Simulation summary

Task: estimate the DFT (r2SCAN) result for Hf2V2C3 [R-3m].
Answer: cell volume (hexagonal axes) 250.5 Å³, number of formula units Z 3 and volume per atom 11.93 Å³

Q: What does r2SCAN+rVV10 give for CsSc17Hf5Se24S12 [P2/m]?
A: The cell volume is 1544 Å³, the number of atoms in the cell is 59 and the volume per atom is 26.17 Å³.

Task: estimate the MACE-MPA-0 (machine-learned potential) result for YCu2As2 [P-3m1].
Answer: volume of the unit cell 93.99 Å³ and number of formula units Z 1

Q: What does SCAN+rVV10 give for Mg2SiSn [I4/mmm]?
A: The unit cell volume (8 atoms) is 160.7 Å³.

Task: estimate the PET-OMAD-S (machine-learned potential) result for wurtzite InSb [P63mc].
Answer: conventional cell volume 138.4 Å³ and number of formula units Z 2

Task: estimate the r2SCAN+rVV10 result for Li3InTe2I2 [R-3m].
Answer: conventional cell volume (hexagonal axes, 24 atoms) 641.3 Å³

Q: What does PET-OMat-S+D3(BJ) (machine-learned potential) give for Ga4TeSe3 [Cm]?
A: The volume of the conventional unit cell (32 atoms) is 832.0 Å³.

Q: What does DFT (r2SCAN) give for CdIn2GeAs4 [I-42m]?
A: The unit cell volume (Z = 2) is 429.8 Å³.